Within r²SCAN, Li2Ca(O2)2 (Pnnm) is found to have a crystallographic density Dx of 2.51 g/cm3, an energy above the convex hull of competing phases of 131 meV atom⁻¹ and a cohesive energy per atom of 4.04 eV/atom.
LiCaP (P-62m) was studied in GGA-PBE, where its crystallographic density Dx equals 2.22 g/cm3 and its cohesive energy per atom equals 3.39 eV/atom.
Within r²SCAN, Nb4H5 (P-43m) is found to have a crystallographic density Dx of 7.04 g/cm3, an energy above the convex hull of competing phases of 108 meV atom⁻¹, a cohesive energy per atom of 4.33 eV/atom and a D(EF) of 0.53 per eV per atom.
wurtzite magnesium sulfide (P63mc) was studied in GGA-PBEsol, where its crystallographic density Dx equals 2.078 g/cm3, its mean nearest-neighbour (NN) spacing equals 2.445 angstrom, its lattice parameter a equals 4.026 angstrom, its c-axis lattice parameter equals 6.418 angstrom and its mean distance between the sulfur site and the 4 closest atoms equals 2.447 angstrom. In experiments on MgS (NaCl type, Fm-3m), the density is 2.66 g/cm³.
FeOs2O6 (P42/mnm) was studied in r²SCAN, where its crystallographic density Dx equals 9.21 g/cm3, its energy above the convex hull of competing phases equals -14 meV atom⁻¹, its cohesive energy per atom equals 5.48 eV/atom and its D(EF) equals 0.20 per eV per atom.
Within r2SCAN+rVV10, Cs4Pt2O (C2/m) is found to have a crystallographic density Dx of 7.91 g/cm3, an energy above the convex hull of competing phases of 200 meV atom⁻¹ and a cohesive energy per atom of 3.02 eV/atom.
cesium hexafluorosilicate (Cs2SiF6) (Fm-3m) was studied in r²SCAN, where its crystallographic density Dx equals 3.86 g/cm3, its energy above the convex hull of competing phases equals -87 meV atom⁻¹ and its cohesive energy per atom equals 4.69 eV/atom.
Within r²SCAN, Hf3NiCu2Ga3 (P-62m) is found to have a crystallographic density Dx of 11.04 g/cm3, an energy above the convex hull of competing phases of -4 meV atom⁻¹, a cohesive energy per atom of 4.98 eV/atom and a D(EF) of 0.32 per eV per atom.
Within r²SCAN, RuRh3ZnAl3 (R-3m) is found to have a crystallographic density Dx of 8.74 g/cm3, a cohesive energy per atom of 5.26 eV/atom and a D(EF) of 0.299 per eV per atom.
Sr2VTcO6 (Cmmm) was studied in r2SCAN+U, where its crystallographic density Dx equals 5.86 g/cm3 and its energy above the convex hull of competing phases equals 15 meV atom⁻¹.
Li7CuFe2O10 (C2) was studied in r2SCAN+U, where its crystallographic density Dx equals 3.87 g/cm3 and its energy above the convex hull of competing phases equals 27 meV atom⁻¹.
Within GGA-PBE, LaCoO3 (P63mc) is found to have a crystallographic density Dx of 6.69 g/cm3, an energy above the convex hull of competing phases of 33 meV atom⁻¹ and a cohesive energy per atom of 5.92 eV/atom. Experimentally, LaCoO3 (perovskite, R-3c) has a density of 7.3 g/cm³ (from unit-cell volume).
CaLuAu2Si2 (P-6m2) (spin polarisation off) was studied in r²SCAN, where its crystallographic density Dx equals 9.19 g/cm3, its cohesive energy per atom equals 4.54 eV/atom and its D(EF) equals 0.46 per eV per atom.
Within r²SCAN, Cs3H(SH)2 (C2/m) is found to have a crystallographic density Dx of 3.50 g/cm3, an energy above the convex hull of competing phases of 72 meV atom⁻¹ and a cohesive energy per atom of 2.61 eV/atom.
TiHg (P4/nmm) was studied in GGA-PBE, where its crystallographic density Dx equals 10.58 g/cm3, its energy above the convex hull of competing phases equals 56 meV atom⁻¹, its cohesive energy per atom equals 2.75 eV/atom and its D(EF) equals 0.82 per eV per atom.
cesium trifluoride (CsF3) (Cmcm) was studied in r²SCAN, where its crystallographic density Dx equals 4.05 g/cm3, its energy above the convex hull of competing phases equals 12 meV atom⁻¹ and its cohesive energy per atom equals 2.40 eV/atom.
Within r2SCAN+U, ilmenite-type MgMnO3 is found to have a crystallographic density Dx of 4.37 g/cm3 and an energy above the convex hull of competing phases of -5 meV atom⁻¹.
Within r2SCAN+rVV10, CuMnBr4 (P-42c) is found to have a crystallographic density Dx of 4.24 g/cm3, an energy above the convex hull of competing phases of 98 meV atom⁻¹ and a cohesive energy per atom of 2.96 eV/atom.
Within r²SCAN, LaP (P63/mmc) is found to have a crystallographic density Dx of 4.930 g/cm3, a mean nearest-neighbour (NN) spacing of 3.062 angstrom, a lattice parameter a of 4.221 angstrom, a c-axis lattice parameter of 7.415 angstrom and a mean distance between the phosphorus site and the 6 closest atoms of 3.062 angstrom. In experiments on LaP (cubic, Fm-3m), the density is 5.18 g/cm³.
Within r²SCAN, YSnP2 (R-3m) is found to have a crystallographic density Dx of 4.97 g/cm3, an energy above the convex hull of competing phases of 207 meV atom⁻¹ and a D(EF) of 0.48 per eV per atom.
ZrTa2B6 (P63/mmc) was studied in r²SCAN, where its crystallographic density Dx equals 10.11 g/cm3, its energy above the convex hull of competing phases equals 37 meV atom⁻¹, its cohesive energy per atom equals 7.34 eV/atom and its D(EF) equals 0.25 per eV per atom.
LiNi3O6 (R3) was studied in r2SCAN+U, where its crystallographic density Dx equals 5.19 g/cm3.
Within r²SCAN, Mg3Mn3Fe10As8 (P4mm) is found to have a crystallographic density Dx of 6.37 g/cm3, a cohesive energy per atom of 3.78 eV/atom and a D(EF) of 0.23 per eV per atom.
Within r2SCAN+rVV10, LiClO4·H2O (P1) is found to have a crystallographic density Dx of 1.85 g/cm3 and a cohesive energy per atom of 3.24 eV/atom.